Calculated properties

r²SCAN gives NaPtH3 [Cmcm, no. 63] a magnetic moment of 0.00 μB/formula unit.